First-principles data

r²SCAN+rVV10 predicts that Nb3P4 [R-3m] has a unit cell volume (hexagonal axes) of 348.0 Å³ and a number of formula units Z of 3.

r²SCAN predicts that Sn3PbSe4 [Pm-3m] has a unit cell volume (8 atoms) of 222.2 Å³.